## Ba6PdPt2 [P-31m]
r2SCAN+rVV10 results
elastic constant C11: 35.1 GPa
elastic constant C12: 11.3 GPa
elastic constant C13: 7.6 GPa
elastic constant C33: 19.4 GPa
elastic constant C44: 2.9 GPa
elastic constant C15: 2.6 GPa

## Ga3AsSe2 [P3m1, trigonal]
r2SCAN+rVV10 results
E_form: -0.56 eV per atom

## Pb3Zn3TeSe5 [Cm, monoclinic]
rVV10 results
bulk modulus B_0: 26 GPa

## Cm2Cu2I [P-6m2, hexagonal]
r2SCAN+rVV10 results
density of states at the Fermi energy: 0.44 per eV per atom

## GeSiC [I41md, tetragonal]
HSE06 hybrid DFT results
E_form: 0.43 eV per atom

## CsLu2CuS4 [Cmcm, orthorhombic]
r2SCAN meta-GGA results
atomic volume: 23.3 Å3/atom

## Ni2TaSi [P63/mmc]
PET-MAD, harmonic, on a structure that the potential relaxed and DFT didn't results
wavenumber of the lowest-lying q = 0 optical phonon computed with an ML potential (negative for an unstable mode): 114 cm⁻¹
ω_max(Γ) (MLIP, no LO-TO splitting): 385 cm⁻¹
lowest cell-doubling zone-boundary phonon frequency (MLIP, imaginary modes shown as negative): 69 cm⁻¹
wavenumber of the largest imaginary mode from a machine-learned force field (written as negative, 0 if absent): 0 cm⁻¹
MLIP maximum phonon frequency: 395 cm⁻¹
average phonon frequency from a machine-learning interatomic potential: 212 cm⁻¹

## BaMgAg2Ga [Imm2, orthorhombic]
r2SCAN meta-GGA results
imaginary part of the dielectric constant due to interband transitions at 0.5 eV: 54
imaginary part of the dielectric constant due to interband transitions at 0.75 eV: 45
imaginary part of the dielectric constant due to interband transitions at 1 eV: 33
imaginary part of the dielectric constant due to interband transitions at 1.25 eV: 33
imaginary part of the dielectric constant due to interband transitions at 1.5 eV: 24
imaginary part of the dielectric constant due to interband transitions at 2 eV: 10

## PdAuIn2 [P-3m1], (0001) surface, ending in In over Pd and, on the other side, ending in Au over In
r2SCAN meta-GGA results
surface energy averaged over both terminations: 1.10 J m-2
mean direction-averaged surface stress (tensile positive): 0.7 N/m

## CsSrF3 [Pm-3m], electrons
HSE06 + SOC results
S (900 K, doping 1e+18 cm⁻³): -538 uV/K
S (900 K, doping 1e+19 cm⁻³): -342 uV/K
S (900 K, doping 1e+20 cm⁻³): -159 uV/K

## Ti3Nb3Sn2 [Pmm2, orthorhombic]
r2SCAN meta-GGA results
titanium 3d occupation number per atom: 2.9
mean energy of the filled titanium 3d states measured from the Fermi level: -1.32 eV
niobium 4d occupation number per atom: 4.4
mean energy of the filled niobium 4d states measured from the Fermi level: -1.79 eV
tin 5s occupation number per atom: 1.3
mean energy of the filled tin 5s states measured from the Fermi level: -8.34 eV

## 6H-zinc selenide
r2SCAN meta-GGA results
computed VBM–CBM gap: 1.88 eV
observed: ZnSe (phase not stated): band gap 2.8 eV (77 K)

## Ca2PtGaO6 [P21/c, monoclinic]
r2SCAN meta-GGA results
remark: may be too low, without LO-TO splitting
maximum phonon frequency: 716 cm⁻¹

## AgAlO2 [Pna21]
r2SCAN meta-GGA results
phonon contribution to the Helmholtz free energy (T = 50 K): 68 meV atom⁻¹
phonon contribution to the Helmholtz free energy (T = 100 K): 65 meV atom⁻¹
phonon contribution to the Helmholtz free energy (T = 200 K): 51 meV atom⁻¹
phonon contribution to the Helmholtz free energy (T = 298 K): 31 meV atom⁻¹
phonon contribution to the Helmholtz free energy (T = 600 K): -68 meV atom⁻¹
phonon contribution to the Helmholtz free energy (T = 1000 K): -254 meV atom⁻¹

## BaZrO3(100) [Pm-3m]/SrTe(100) [Fm-3m] interface
r2SCAN+rVV10 results
W_sep: 0.63 J m-2
shortest interatomic distance across the interface: 2.65 Å
interface dipole: -0.96 eV

## Sr2Pd4GaSi3 [P-4m2, tetragonal]
r2SCAN meta-GGA results
elastic constant C11: 160 GPa
elastic constant C12: 53.5 GPa
elastic constant C13: 89.0 GPa
elastic constant C33: 133 GPa
elastic constant C44: 47.8 GPa
elastic constant C66: 23.2 GPa

## PuPO [Cmcm, orthorhombic]
r2SCAN meta-GGA results
oxygen 2p occupation number per atom: 4.7
mean energy of the filled oxygen 2p states measured from the Fermi level: -4.78 eV

## Y5GeSe4 [Immm, orthorhombic]
r2SCAN meta-GGA results
shortest Y–Ge bond length: 2.84 Å
shortest Y–Se bond length: 2.89 Å

## MgZn2WN4 [I-42m], electrons
r2SCAN + SOC results
S (600 K, doping 1e+18 cm⁻³): -558 uV/K
S (600 K, doping 1e+19 cm⁻³): -362 uV/K
S (600 K, doping 1e+20 cm⁻³): -181 uV/K
S (600 K, doping 1e+21 cm⁻³): -82 uV/K

## Ba2Pd6SbTe [C2/m, monoclinic]
r2SCAN meta-GGA results
Ba 5d PDOS at E_F (states/eV/Ba atom): 0.25
Pd 4d PDOS at E_F (states/eV/Pd atom): 0.23
Sb 5s PDOS at E_F (states/eV/Sb atom): 0.032
Sb 5p PDOS at E_F (states/eV/Sb atom): 0.47
Te 5s PDOS at E_F (states/eV/Te atom): 0.042
Te 5p PDOS at E_F (states/eV/Te atom): 0.23

## ordered Hg0.2Cd0.8O (3 1 0) surface [I4/m, tetragonal], HgCd4O5-terminated, with HgCd4O5 beneath
r2SCAN meta-GGA results
mean of the two principal surface stresses (tension positive): 2.4 N/m

## SrAs2O4 [C2, monoclinic]
r2SCAN and r2SCAN+rVV10 results
maximum polar LO phonon wavenumber: 825 cm⁻¹

## C20H16F8I4O4 [P-1, triclinic]
r2SCAN+rVV10 results
average QTAIM atomic volume of C: 8.1 Å3
average QTAIM atomic volume of H: 6.7 Å3
average QTAIM atomic volume of O: 12.7 Å3
average QTAIM atomic volume of I: 44.1 Å3
average QTAIM atomic volume of F: 15.5 Å3

## In4AlGaAs2Sb4 [C222, orthorhombic]
mBEEF results
density of states N(E) averaged over approximately E_F ± 0.4 eV: 0.405 states/eV per atom